Computed values

r2SCAN run on Ag gate on HfO₂ (remark: a learned potential made the glass) finished: work function of the parted electrode = 4.011 eV, unrelaxed work of separation = 0.515 J/m²
r2SCAN run on crystalline RuTa gate on ZrO₂, with 7 interfacial O atoms per nm² (remark: a learned potential made the glass) finished: work function of the parted electrode = 4.967 eV, unrelaxed work of separation = 2.846 J/m²
r2SCAN run on crystalline NiPt gate on Al₂O₃ (remark: a learned potential made the glass) finished: work function of the parted electrode = 5.154 eV, unrelaxed work of separation = 1.100 J/m²
r2SCAN run on Ta₃Cr gate on Al₂O₃ (remark: a learned potential made the glass) finished: work function of the parted electrode = 3.836 eV, unrelaxed work of separation = 2.713 J/m²
r2SCAN run on crystalline TaVN₂ gate on HfSiO₄ (remark: a learned potential made the glass) finished: work function of the parted electrode = 2.961 eV, unrelaxed work of separation = 1.503 J/m²
r2SCAN run on crystalline Ti gate on ZrO₂, with 7 interfacial O atoms per nm² (remark: a learned potential made the glass) finished: work function of the parted electrode = 3.847 eV, unrelaxed work of separation = 3.249 J/m²
r2SCAN run on crystalline OsW on amorphous Al2O3 with 2 O/nm² between them (remark: a learned potential made the glass) finished: work function of the parted electrode = 4.981 eV, unrelaxed work of separation = 2.089 J/m²
r2SCAN run on Pt₃Co gate on ZrO₂ (remark: a learned potential made the glass) finished: work function of the parted electrode = 5.208 eV, unrelaxed work of separation = 1.786 J/m²